Calculated properties

Task: estimate the r2SCAN meta-GGA result for the (101) surface of Sr5Ta2O10 in P21.
Answer: surface energy per unit area 0.93 J m-2

Q: What does strained cells' stresses (r2SCAN) give for AgCuSc2Te4 in R3m (temperature: 900, bands: hse06, carriers: electrons, doping: 19)?
A: The input longitudinal modulus for the AMSET calculation is 82 GPa.

Task: estimate the AM05 result for CuAg in Pmmn.
Answer: lowest q = 0 optical phonon frequency ν_opt (minus sign if imaginary) 77.44 cm-1

Task: estimate the r2SCAN meta-GGA result for BaYMg17 in R3m.
Answer: shear elastic modulus 25.9 GPa, Young's modulus of elasticity 62.9 GPa, Poisson's ratio σ 0.21, density 2.22 g cm⁻³, bulk modulus under hydrostatic loading 36.7 GPa and elastic anisotropy index Aᵁ 0.06

Q: What does r2SCAN meta-GGA give for LaFeBN in P4/nmm?
A: The reflectance at 450 nm is 40 %, the reflectance at 550 nm is 46 %, the reflectance at 633 nm is 43 % and the reflectance at 650 nm is 41 %.

Q: What does r2SCAN meta-GGA give for BeGaNS in P3m1?
A: The high-frequency dielectric constant ε∞ (r2SCAN) is 5.46.

Q: What does r2SCAN+rVV10 give for a Fm-3m aluminum (111)/C2/c Ta6S (001) stack?
A: The interface separation energy is 4.14 J m-2, the smallest cross-interface atomic separation is 2.57 angstrom and the contact potential is 0.471 eV.

Task: estimate the HSE06 + spin-orbit coupling result for p-type transport in Bi2OSe2 in Cmc21.
Answer: maximum power factor divided by relaxation time at 300 K 6.5 ×10¹⁰ W/(m K² s), maximum power factor divided by relaxation time at 600 K 19 ×10¹⁰ W/(m K² s) and maximum power factor divided by relaxation time at 900 K 33 ×10¹⁰ W/(m K² s)

Q: What does r2SCAN meta-GGA give for RbHgScF6 in P312 (uniaxial strain ε = +1.2% along [11-20]) (remark: without LO-TO splitting)?
A: The top zone-centre optical mode is 478 cm-1.

Task: estimate the r2SCAN meta-GGA result for Ag3RhF6 in C2/m.
Answer: B/G 5.55, longitudinal wave speed cL 3.48 km/s, transverse acoustic velocity 1.33 km/s, average speed of sound 1.50 km/s, Debye temperature (ΘD) 187 K and minimum lattice thermal conductivity 0.59 W m-1 K-1

Q: What does r2SCAN+rVV10 give for Ca2Sn3O8 in C2/m?
A: The density is 5.25 g cm⁻³, the energy above the convex hull of competing phases is 32 meV atom⁻¹ and the cohesive energy is 5.30 eV per atom.

As measured, Ti4Ni2O (phase not stated) has a Young's modulus of 261.9 GPa (reaction phase in brazed joint, nanoindentation).
Q: What does r2SCAN meta-GGA give for Ti4Ni2O in Fd-3m?
A: The shear elastic modulus is 100 GPa and the Young's modulus of elasticity is 251 GPa.